We ran HSE12s on LiAgAl2Sn2Se8 (space group Imm2) (+1.5% uniaxial strain along [001], other dimensions held) and found that its strong optical absorption onset E_onset at 10 μm⁻¹ is 2.766 eV, its optical reflectance for 589 nm light is 24.13 %, its real refractive index (589 nm) is 2.872, its imaginary refractive index (589 nm) is 0.388, its real refractive index (193 nm) is 2.221 and its imaginary refractive index (193 nm) is 2.359. Measurements on unstrained SeO2 (P42/mbc) find a refractive index of 1.76 (at 589 nm). We ran GAM on SeO2 (space group Pmc2_1) ((010) biaxial strain, ε = -1%) and found that its strong optical absorption onset E_onset at 10 μm⁻¹ is 4.274 eV, its optical reflectance for 589 nm light is 13.58 %, its real refractive index (589 nm) is 2.167, its imaginary refractive index (589 nm) is 0.000, its real refractive index (193 nm) is 1.911 and its imaginary refractive index (193 nm) is 1.405. When ordered Mg0.5Hg0.25Zn0.25S (space group Cm) is calculated with DFT (r2SCAN), the strong optical absorption onset E_onset at 10 μm⁻¹ is 3.017 eV, the optical reflectance for 589 nm light is 19.35 %, the real refractive index (589 nm) is 2.558, the imaginary refractive index (589 nm) is 0.168, the real refractive index (193 nm) is 2.578 and the imaginary refractive index (193 nm) is 1.536. When Yb4As2O (space group I4/mmm) is calculated with vdW-DF2, the strong optical absorption onset E_onset at 10 μm⁻¹ is 1.686 eV, the optical reflectance for 589 nm light is 31.83 %, the real refractive index (589 nm) is 3.404, the imaginary refractive index (589 nm) is 0.762, the real refractive index (193 nm) is 1.272 and the imaginary refractive index (193 nm) is 1.654. In the lab, GeTe (R3m) at ambient pressure shows a refractive index of 6. When orthorhombic GeTe (under 4 GPa pressure) is calculated with DFT (LDA) (remark: doubtful: so small a gap may close between the k-points), the strong optical absorption onset E_onset at 10 μm⁻¹ is 0.396 eV, the optical reflectance for 589 nm light is 81.28 %, the real refractive index (589 nm) is 2.737, the imaginary refractive index (589 nm) is 6.673, the real refractive index (193 nm) is 1.705 and the imaginary refractive index (193 nm) is 2.280. When ordered In0.25Ga0.75P0.25Sb0.75 (space group Amm2) ((100) biaxial strain, ε = -1.5%) is calculated with hybrid DFT (HSE06), the strong optical absorption onset E_onset at 10 μm⁻¹ is 2.021 eV, the optical reflectance for 589 nm light is 39.26 %, the real refractive index (589 nm) is 4.264, the real refractive index (193 nm) is 1.156 and the imaginary refractive index (193 nm) is 2.667. When bismuth indium sulfide (BiInS3) (space group Cmc2_1) is calculated with TASK, the strong optical absorption onset E_onset at 10 μm⁻¹ is 3.267 eV, the optical reflectance for 589 nm light is 22.69 %, the real refractive index (589 nm) is 2.820, the imaginary refractive index (589 nm) is 0.000, the real refractive index (193 nm) is 1.517 and the imaginary refractive index (193 nm) is 1.869. When SnSeTe (space group C2) is calculated with HSEsol, the strong optical absorption onset E_onset at 10 μm⁻¹ is 1.290 eV, the optical reflectance for 589 nm light is 56.02 %, the real refractive index (589 nm) is 4.022, the imaginary refractive index (589 nm) is 3.370, the real refractive index (193 nm) is 1.296 and the imaginary refractive index (193 nm) is 2.126. When barium lutetium sulfide (Ba3Lu2S6) (space group I4/mmm) is calculated with DFT (r2SCAN), the strong optical absorption onset E_onset at 10 μm⁻¹ is 3.383 eV, the optical reflectance for 589 nm light is 17.71 %, the real refractive index (589 nm) is 2.453, the imaginary refractive index (589 nm) is 0.002, the real refractive index (193 nm) is 1.967 and the imaginary refractive index (193 nm) is 1.417. When SeOCl2 (space group P2_1/m) (under 2 GPa pressure) is calculated with rev-vdW-DF2, the strong optical absorption onset E_onset at 10 μm⁻¹ is 2.902 eV, the optical reflectance for 589 nm light is 22.40 %, the real refractive index (589 nm) is 2.797, the imaginary refractive index (589 nm) is 0.000, the real refractive index (193 nm) is 1.489 and the imaginary refractive index (193 nm) is 0.508. We ran M11 on HgZn5S5Se (space group P3m1) (-2.4% uniaxial strain along [0001], other dimensions held) and found that its strong optical absorption onset E_onset at 10 μm⁻¹ is 7.011 eV, its optical reflectance for 589 nm light is 10.69 %, its real refractive index (589 nm) is 1.971, its imaginary refractive index (589 nm) is 0.000, its real refractive index (193 nm) is 2.281 and its imaginary refractive index (193 nm) is 0.000. We ran DFT (r2SCAN) on indium sulfide (InS) (space group Pnnm) ([010], [100] shear strain component = +2.25%) and found that its strong optical absorption onset E_onset at 10 μm⁻¹ is 2.300 eV, its optical reflectance for 589 nm light is 30.63 %, its real refractive index (589 nm) is 3.478, its imaginary refractive index (589 nm) is 0.044, its real refractive index (193 nm) is 1.761 and its imaginary refractive index (193 nm) is 1.882. When Mg4NbSbAs6 (space group Cm) is calculated with LAK, the strong optical absorption onset E_onset at 10 μm⁻¹ is 1.771 eV, the optical reflectance for 589 nm light is 36.28 %, the real refractive index (589 nm) is 3.623, the imaginary refractive index (589 nm) is 1.171, the real refractive index (193 nm) is 1.695 and the imaginary refractive index (193 nm) is 1.957. When strontium magnesium oxide (SrMgO4) (space group C2) ((100) biaxial strain, ε = +0.5%) is calculated with DFT-PBEsol, the strong optical absorption onset E_onset at 10 μm⁻¹ is 3.489 eV, the optical reflectance for 589 nm light is 10.85 %, the real refractive index (589 nm) is 1.982, the imaginary refractive index (589 nm) is 0.000, the real refractive index (193 nm) is 2.220 and the imaginary refractive index (193 nm) is 0.185. We ran hybrid DFT (HSE06) on YScNb2O8 (space group I-4) and found that its strong optical absorption onset E_onset at 10 μm⁻¹ is 5.588 eV, its optical reflectance for 589 nm light is 13.76 %, its real refractive index (589 nm) is 2.179, its imaginary refractive index (589 nm) is 0.000, its real refractive index (193 nm) is 2.872 and its imaginary refractive index (193 nm) is 0.881. We ran PBE0 on silver niobium oxide (AgNbO3) (space group C2/m) and found that its strong optical absorption onset E_onset at 10 μm⁻¹ is 4.820 eV, its optical reflectance for 589 nm light is 13.80 %, its real refractive index (589 nm) is 2.182, its imaginary refractive index (589 nm) is 0.000, its real refractive index (193 nm) is 2.450 and its imaginary refractive index (193 nm) is 1.005. When strontium calcium magnesium selenide (SrCa4MgSe6) (space group C2/m) is calculated with DSH, the strong optical absorption onset E_onset at 10 μm⁻¹ is 4.633 eV, the optical reflectance for 589 nm light is 14.86 %, the real refractive index (589 nm) is 2.255, the imaginary refractive index (589 nm) is 0.000, the real refractive index (193 nm) is 2.741 and the imaginary refractive index (193 nm) is 1.309. We ran evGW0@r2SCAN on K2SnCl4I2 (space group I4/mmm) (constrained to the Rb2SnCl4I2 lattice) and found that its strong optical absorption onset E_onset at 10 μm⁻¹ is 5.122 eV, its optical reflectance for 589 nm light is 7.056 %, its real refractive index (589 nm) is 1.723, its imaginary refractive index (589 nm) is 0.000, its real refractive index (193 nm) is 1.797 and its imaginary refractive index (193 nm) is 0.107. When ordered Ga0.75Al0.25Se0.75S0.25 (space group P3m1) (under 3 GPa pressure) is calculated with r2SCAN+D3(BJ), the strong optical absorption onset E_onset at 10 μm⁻¹ is 3.183 eV, the optical reflectance for 589 nm light is 24.83 %, the real refractive index (589 nm) is 2.985, the imaginary refractive index (589 nm) is 0.056, the real refractive index (193 nm) is 2.059 and the imaginary refractive index (193 nm) is 2.384. We ran hybrid DFT (HSE06) on M'-LuTaO4 (space group P2/c) (-1.5% biaxial strain in the (010) plane) (remark: doubtful: the result may have an error that comes from the set-up or the analysis) and found that its strong optical absorption onset E_onset at 10 μm⁻¹ is 6.247 eV, its optical reflectance for 589 nm light is 12.36 %, its real refractive index (589 nm) is 2.084, its real refractive index (193 nm) is 2.970 and its imaginary refractive index (193 nm) is 0.329. In the lab, PbTiO3 (tetragonal, P4mm) shows a refractive index of 2.75 (at 589 nm). We ran sX-LDA on cubic PbTiO3 and found that its strong optical absorption onset E_onset at 10 μm⁻¹ is 4.093 eV, its optical reflectance for 589 nm light is 19.36 %, its real refractive index (589 nm) is 2.571, its imaginary refractive index (589 nm) is 0.000, its real refractive index (193 nm) is 2.497 and its imaginary refractive index (193 nm) is 1.590. We ran DFT (r2SCAN) on rubidium rhenium oxide (Rb3ReO4) (space group Imm2) ([001] axis strained uniaxially by +2.4%) and found that its strong optical absorption onset E_onset at 10 μm⁻¹ is 3.225 eV, its optical reflectance for 589 nm light is 12.98 %, its real refractive index (589 nm) is 2.126, its imaginary refractive index (589 nm) is 0.032, its real refractive index (193 nm) is 1.289 and its imaginary refractive index (193 nm) is 0.652. We ran DFT-PBEsol on SrCuSeF (space group P4/nmm) and found that its strong optical absorption onset E_onset at 10 μm⁻¹ is 2.538 eV, its optical reflectance for 589 nm light is 24.79 %, its real refractive index (589 nm) is 2.957, its imaginary refractive index (589 nm) is 0.266, its real refractive index (193 nm) is 2.382 and its imaginary refractive index (193 nm) is 2.191.